Simulation summary

Ni3Al4 with Ag on 5 of 24 Ni sites and Ga on 16 of 32 Al sites was studied in r2SCAN (remark: it fails the test of stability), where its volume change on forming from the elements equals -8.74 %, its heat of formation equals -0.3948 eV/atom and its energy above competing phases equals 0.0709 eV/atom.

Pt2Ga3 with 6 of 12 Ga atoms replaced by Sn was studied in r2SCAN (remark: it fails the test of stability), where its volume change on forming from the elements equals -2.95 %, its heat of formation equals -0.524 eV/atom and its energy above competing phases equals 0.10 eV/atom.

Within r2SCAN, Cu6Sn5 with Al on 2 of 10 Sn sites is found to have a volume change on forming from the elements of -4.57 %, a heat of formation of -0.0567 eV/atom and an energy above competing phases of 0.0465 eV/atom.

Within r2SCAN, Pd13Pb9 in which Au and Ga respectively replace 5 of 26 Pd and 5 of 18 Pb atoms (remark: it fails the test of stability) is found to have a volume change on forming from the elements of -8.28 %, a heat of formation of -0.3090 eV/atom and an energy above competing phases of 0.0569 eV/atom.

Within r2SCAN, PtAl in which Pd and Ga respectively replace 1 of 12 Pt and 2 of 12 Al atoms is found to have a volume change on forming from the elements of -8.23 %, a heat of formation of -1.032 eV/atom and an energy above competing phases of 0.0050 eV/atom.

Within r2SCAN, the AgZn intermetallic is found to have a volume change on forming from the elements of -2.30 %, a heat of formation of -5.98 kJ/mol and an energy above competing phases of -0.40 kJ/mol.

Within r2SCAN, Cu3Sn with 9 of 30 Cu atoms replaced by Zn (remark: it fails the test of stability) is found to have a volume change on forming from the elements of -5.65 %, a heat of formation of 0.0330 eV/atom and an energy above competing phases of 0.10 eV/atom.

AgIn with Cu on 5 of 10 Ag sites and Pb on 2 of 10 In sites was studied in r2SCAN (remark: it fails the test of stability), where its volume change on forming from the elements equals -2.43 %, its heat of formation equals 0.0421 eV/atom and its energy above competing phases equals 0.082 eV/atom.

AgIn2 with Cu on 1 of 8 Ag sites and Sn on 5 of 16 In sites was studied in r2SCAN, where its volume change on forming from the elements equals -3.92 %, its heat of formation equals -0.0145 eV/atom and its energy above competing phases equals 0.024 eV/atom.

AuSn with 4 of 10 Au atoms replaced by Pt was studied in r2SCAN, where its volume change on forming from the elements equals -1.61 %, its heat of formation equals -0.3736 eV/atom and its energy above competing phases equals 0.0098 eV/atom.

Au9In4 with Sb on 3 of 16 In sites was studied in r2SCAN (remark: it fails the test of stability), where its volume change on forming from the elements equals -1.84 %, its heat of formation equals -0.1107 eV/atom and its energy above competing phases equals 0.0364 eV/atom.

Ni2Zn11 with Fe on 2 of 4 Ni sites was studied in r2SCAN, where its volume change on forming from the elements equals -3.67 %, its heat of formation equals -0.0852 eV/atom and its energy above competing phases equals 0.0027 eV/atom.

Cu3Al with Co on 4 of 18 Cu sites was studied in r2SCAN (remark: it fails the test of stability), where its volume change on forming from the elements equals -3.95 %, its heat of formation equals -0.161 eV/atom and its energy above competing phases equals 0.087 eV/atom.

Au5Sn in which Fe and Bi respectively replace 4 of 20 Au and 1 of 4 Sn atoms was studied in r2SCAN (remark: it fails the test of stability), where its volume change on forming from the elements equals -3.14 %, its heat of formation equals 0.0751 eV/atom and its energy above competing phases equals 0.1233 eV/atom.

Ag9In4 with 18 of 36 Ag atoms replaced by Ni was studied in r2SCAN (remark: it fails the test of stability), where its volume change on forming from the elements equals -9.55 %, its heat of formation equals -0.0353 eV/atom and its energy above competing phases equals 0.102 eV/atom.

Au5Sn in which Cu and Bi respectively replace 8 of 20 Au and 1 of 4 Sn atoms was studied in r2SCAN (remark: it fails the test of stability), where its volume change on forming from the elements equals -3.65 %, its heat of formation equals 0.00475 eV/atom and its energy above competing phases equals 0.090 eV/atom.

AgIn2 with 1 of 8 Ag atoms replaced by Cu was studied in r2SCAN, where its volume change on forming from the elements equals -4.37 %, its heat of formation equals -0.0383 eV/atom and its energy above competing phases equals 0.0021 eV/atom.

Within r2SCAN, Ag3In with 1 of 15 Ag atoms replaced by Ni is found to have a volume change on forming from the elements of -6.46 %, a heat of formation of -0.0201 eV/atom and an energy above competing phases of 0.039 eV/atom.

Within r2SCAN, PdSb2 is found to have a volume change on forming from the elements of -11.15 %, a heat of formation of -100.95 kJ/mol and an energy above competing phases of -16.77 kJ/mol.

Within r2SCAN, Cu5Sn4 with 7 of 15 Cu atoms replaced by Ni is found to have a volume change on forming from the elements of -9.42 %, a heat of formation of -0.169 eV/atom and an energy above competing phases of -0.0083 eV/atom.

PdSn with Ga on 2 of 12 Sn sites was studied in r2SCAN, where its volume change on forming from the elements equals -8.30 %, its heat of formation equals -0.576 eV/atom and its energy above competing phases equals 0.013 eV/atom.

the PtIn intermetallic was studied in r2SCAN, where its volume change on forming from the elements equals -9.27 %, its heat of formation equals -110.2 kJ/mol, its energy above competing phases equals 4.0 kJ/mol, its Young's modulus equals 132 GPa, its bulk modulus equals 146 GPa and its shear modulus equals 49 GPa.

Within r2SCAN, Ag9In4 with 7 of 36 Ag atoms replaced by Pt (remark: it fails the test of stability) is found to have a volume change on forming from the elements of -6.35 %, a heat of formation of -0.172 eV/atom and an energy above competing phases of 0.080 eV/atom.

Au5Zn8 in which Ni and Sb respectively replace 2 of 10 Au and 3 of 16 Zn atoms was studied in r2SCAN (remark: it fails the test of stability), where its volume change on forming from the elements equals -2.29 %, its heat of formation equals -0.1017 eV/atom and its energy above competing phases equals 0.1028 eV/atom.